Fe2Co2Ni5 (C2/m, no. 12) was studied in r²SCAN, where its energy above hull equals 67 meV/atom, its cohesive energy equals 4.72 eV/atom, its states at Fermi level equals 0.76 per eV per atom, its unenhanced Sommerfeld coefficient equals 16.20 mJ/(mol K²) and its density equals 8.86 g/cm³. Within r²SCAN+U, Sr2FeHfO6 (Fm-3m) is found to have an energy above hull of 54 meV/atom, a states at Fermi level of 0.13 per eV per atom, an unenhanced Sommerfeld coefficient of 3.0 mJ/(mol K²), a density of 6.65 g/cm³ and a formation energy with spin-orbit coupling of -2.934 eV/atom. Y2Pd4Pt2B (I4/mmm) was studied in r²SCAN, where its energy above hull equals 0.0 meV/atom, its cohesive energy equals 5.64 eV/atom, its states at Fermi level equals 0.49 per eV per atom, its unenhanced Sommerfeld coefficient equals 10.44 mJ/(mol K²), its density equals 11.42 g/cm³ and its formation energy with spin-orbit coupling equals -0.936 eV/atom. LaPt4Ga (Cmmm, no. 65) was studied in r²SCAN, where its energy above hull equals 0.0 meV/atom, its cohesive energy equals 5.90 eV/atom, its states at Fermi level equals 0.27 per eV per atom, its unenhanced Sommerfeld coefficient equals 3.78 mJ/(mol K²), its density equals 14.89 g/cm³ and its formation energy with spin-orbit coupling equals -0.946 eV/atom. Within r²SCAN, Zr2Rh2In3 (C2/m, no. 12) is found to have an energy above hull of 76 meV/atom, a cohesive energy of 4.79 eV/atom, a states at Fermi level of 0.53 per eV per atom, an unenhanced Sommerfeld coefficient of 8.82 mJ/(mol K²) and a density of 8.74 g/cm³. Within r²SCAN, ZnAlF6 (R-3, no. 148) is found to have an energy above hull of 101 meV/atom, a cohesive energy of 4.10 eV/atom, a states at Fermi level of 0.96 per eV per atom, an unenhanced Sommerfeld coefficient of 18.16 mJ/(mol K²) and a density of 3.89 g/cm³. Within r²SCAN, Nb2MoAl (P4/mmm, no. 123) is found to have an energy above hull of 98 meV/atom, a cohesive energy of 5.71 eV/atom, a states at Fermi level of 0.71 per eV per atom, an unenhanced Sommerfeld coefficient of 6.64 mJ/(mol K²) and a density of 7.61 g/cm³. Within r²SCAN, LaCr4Se8 (R-3m, no. 166) is found to have an energy above hull of 48 meV/atom, a cohesive energy of 3.99 eV/atom, a states at Fermi level of 0.33 per eV per atom, an unenhanced Sommerfeld coefficient of 10.1 mJ/(mol K²) and a density of 5.10 g/cm³.